Computed values

wurtzite BeO (P6_3mc), F–F complex (F_O–F_O) / DFT (r2SCAN) / metastable (+2/+1) double donor level above the valence band: 6.09 eV / metastable (+1/0) donor level above the valence band: 5.89 eV / metastable (0/−1) acceptor level above the valence band: 7.38 eV / metastable (−1/−2) double acceptor level above the valence band: 7.57 eV
rhombohedral Cs2Pa3ReO12 (R-3m) / DFT (r2SCAN) / heat of formation: -3.03 eV per atom
trigonal K3LiCd2H8 (P-3m1) / r2SCAN shifted to the HSE06 gap / threshold energy for direct absorption of 1 per micrometer: 5.30 eV / calculated energy difference ΔE (absorption onset minus band gap): 0.55 eV / threshold energy for direct absorption of 10 per micrometer: 5.44 eV / coefficient of direct absorption for 589 nm light: 0.00 per μm / ideal solar cell efficiency η (thickness L = 0.5 μm, direct absorption): 0.0 %
trigonal K3HoV2O8 (P-3m1) / DFT (r2SCAN) / theoretical density: 3.76 g/cm³ / formation energy with respect to competing phases: -30 meV per atom
CaBi2B4O10 (P-1) / hybrid DFT (HSE06) / calculated smallest direct band-gap energy Eg,dir: 4.91 eV / calculated band-gap energy (incl. SOC): 4.22 eV / calculated lowest direct energy gap with spin–orbit effects: 4.30 eV
tetragonal Ba8Au5F (I-4) / DFT (r2SCAN) / minimum Ba–F interatomic distance: 2.79 Å / minimum Ba–Au interatomic distance: 3.15 Å
cubic CsKSiH6 (F-43m) / DD-PBE0 / calculated maximum bandgap in the neighbourhood of the Fermi energy: 4.682 eV / calculated E_LUMO − E_HOMO: 4.682 eV
8H-Ba2CrTaO6, T = 600 K / r2SCAN+U / upper cut-off frequency enclosing 50% of the integrated spectral thermal conductivity κ(ω) for 100 nm grains: 66 cm⁻¹ / upper cut-off frequency enclosing 90% of the integrated spectral thermal conductivity κ(ω) for 100 nm grains: 320 cm⁻¹
Na2RaFeV2O8 (C2/m) / r2SCAN+U / Fe local moment: 3.46 μ_B / V local moment: 0.04 μ_B
orthorhombic LiGaSe2 (Pna2_1), T = 600 K / DFT (r2SCAN) / κL along a in a single 100 nm grain: 2.1 W/m-K / κL along b in a single 100 nm grain: 1.9 W/m-K / κL ∥ c (within one 100 nm grain): 2.3 W/m-K
triclinic FeIn2TiO6 (P1) / r2SCAN+U / stiffness matrix element C11: 286 GPa / stiffness matrix element C12: 159 GPa / stiffness matrix element C13: 119 GPa / stiffness matrix element C22: 276 GPa / stiffness matrix element C23: 112 GPa / stiffness matrix element C33: 215 GPa
Sr2TeF2 (I4/mmm), N on Te's site, in the growth that favours it most / r2SCAN with HSE06 band edges / formation energy in the +3 charge state with the Fermi level at the valence band maximum: 1.27 eV / formation energy in the 0 charge state with the Fermi level at the valence band maximum: 2.66 eV / formation energy in the -1 charge state with the Fermi level at the valence band maximum: 4.36 eV
rhombohedral HgZn3S2Te2 (R3m) / hybrid DFT (HSE06) / V/N: 25.7 Å3/atom
orthorhombic HfZrC (Pmn2_1), same cell size and shape as HfTiC / BEEF-vdW / density of electronic states g(E) within roughly 0.2 eV on either side of the Fermi level: 0.638 states/eV per atom
MgAg(100)/Fe3Al2Si4(021) stack / r2SCAN+rVV10 / work of separation per unit area: 2.29 J/m2 / shortest nearest-neighbor distance across the interface: 2.50 Å / contact potential difference Φ(MgAg) − Φ(Fe3Al2Si4): -0.147 eV
L12 ScPd3 (Pm-3m), (100) surface, ending in 2 Pd over ScPd / DFT (r2SCAN) / work function Φ: 4.77 eV
TiGe2(010)/YNi2(111) stack / r2SCAN+rVV10 / work of separation per unit area: 3.46 J/m2 / shortest nearest-neighbor distance across the interface: 2.30 Å / contact potential difference Φ(TiGe2) − Φ(YNi2): 0.96 eV
orthorhombic La2SnSi2 (Cmmm) / DFT (r2SCAN) / worst-axis ρ0λ: 23.9 ×10⁻¹⁶ Ω m²
monoclinic C15H12Br2O (Cc) / r2SCAN+rVV10 / number of 2p electrons per carbon atom in filled states: 2.8 / occupied C 2p band center relative to the valence band maximum: -4.21 eV / number of 1s electrons per hydrogen atom in filled states: 0.7 / occupied H 1s band center relative to the valence band maximum: -5.15 eV / number of 2p electrons per oxygen atom in filled states: 4.6 / occupied O 2p band center relative to the valence band maximum: -3.12 eV
a-Ge26As30Te44 (at.%) / r2SCAN with HSE06's shift (remark: a learned potential made the glass) / optical constant n at 1550 nm: 4.289
monoclinic BiSb3S6 (P2_1/m) / hybrid DFT (HSE06) / calculated band-gap energy: 1.40 eV
hexagonal Mn4InGeC2 (P-6m2) / DFT (r2SCAN) / heat of formation: -0.06 eV per atom
hexagonal ZrTe (P-6m2) / DFT (r2SCAN) / interband imaginary permittivity ε″ at 0.5 eV: 22 / interband imaginary permittivity ε″ at 0.75 eV: 19 / interband imaginary permittivity ε″ at 1 eV: 19 / interband imaginary permittivity ε″ at 1.25 eV: 23 / interband imaginary permittivity ε″ at 1.5 eV: 22 / interband imaginary permittivity ε″ at 2 eV: 14
orthorhombic BaAg10Ga2 (Fmmm) / DFT (r2SCAN) / worst-axis ρ0λ: 22.5 ×10⁻¹⁶ Ω m²
CaAu2Ga3 (C2/m) / DFT (r2SCAN) / real part of the dielectric constant at a wavelength of 633 nm: -8.9 / imaginary permittivity ε″ at 633 nm: 24
monoclinic BaSrCa4P4 (C2/m) / hybrid DFT (HSE06) (remark: doubtful: it includes the strain energy of another functional's geometry) / formation energy referenced to the P-3m1 phases of BaCa2P2 and SrCa2P2: 5.595 meV per atom
orthorhombic NaPbBr2Cl (Cmcm) / r2SCAN+rVV10 / E_above_hull: 12 meV per atom / cohesive energy: 3.18 eV per atom / theoretical density: 5.15 g/cm³ / formation energy E_f calculated with spin–orbit coupling (SOC): -1.417 eV per atom
tetragonal W2IrPt (I4/mmm) / OFR2 / V/N: 14.9 Å3/atom
tetragonal MoCo2Ru (P4/mmm) / DFT (r2SCAN) / shear modulus of elasticity: 132 GPa / E-modulus: 330 GPa / Poisson ratio: 0.25 / theoretical density: 10.4 g/cm³ / bulk modulus: 220 GPa / elastic anisotropy index Aᵁ: 0.60
orthorhombic Sr11P10 (Immm) / r2SCAN+rVV10 / CBM effective mass: 0.79 mₑ
tetragonal LiAgPdCl6 (P4_2nm) / DFT (r2SCAN) / mean Bader charge on lithium atoms: 0.92 e / mean Bader charge on silver atoms: 0.76 e / mean Bader charge on palladium atoms: 1.02 e / mean Bader charge on chlorine atoms: -0.45 e
Zn2SiO4 (R-3) / DFT-PBE / heat of formation: -2.03 eV per atom; vs measured: formation enthalpy = -1636.7 kJ/mol (298 K)